DFT results

Compound; Space group; Method; Result
C18H15NO4; P-1; r2SCAN+rVV10; "C 2p orbital occupancy per atom 2.7; VBM-referenced center of mass of the occupied C 2p partial DOS -5.34 eV; H 1s orbital occupancy per atom 0.7; VBM-referenced center of mass of the occupied H 1s partial DOS -6.08 eV; O 2p orbital occupancy per atom 4.3; VBM-referenced center of mass of the occupied O 2p partial DOS -4.35 eV"
LaAgO3; R-3c; DFT (r2SCAN); "Ag 4d orbital occupancy per atom 9.1; occupied Ag 4d band center relative to the Fermi level -4.73 eV; La 5d orbital occupancy per atom 1.1; occupied La 5d band center relative to the Fermi level -3.48 eV; La 4f orbital occupancy per atom 0.2; occupied La 4f band center relative to the Fermi level -2.73 eV"